DFT results

Task: estimate the DFT (r2SCAN) result for orthorhombic MnRh5B2 (Immm, no. 71).
Answer: shear modulus 86.6 GPa, elastic modulus 230 GPa, ν 0.33, calculated density 10 g/cm^3, bulk modulus (K) 220 GPa and universal anisotropy index (5G_V/G_R + K_V/K_R − 6) 0.88

Q: What does DFT (r2SCAN) give for orthorhombic Sr3Cu3Zn (Imm2, no. 44)?
A: The shear modulus is 17 GPa and the elastic modulus is 43 GPa.

Q: What does DFT (r2SCAN) give for monoclinic CaAs2 (P21/m, no. 11)?
A: The shear modulus is 32.5 GPa, the elastic modulus is 80.3 GPa, the ν is 0.24, the calculated density is 4.55 g/cm^3, the bulk modulus (K) is 49.1 GPa and the universal anisotropy index (5G_V/G_R + K_V/K_R − 6) is 0.48.

Task: estimate the DFT (r2SCAN) result for monoclinic Ba2PtAu2 (C2/m, no. 12).
Answer: shear modulus 16.4 GPa, elastic modulus 43.9 GPa, ν 0.34, calculated density 9.59 g/cm^3, bulk modulus (K) 43.5 GPa and universal anisotropy index (5G_V/G_R + K_V/K_R − 6) 0.21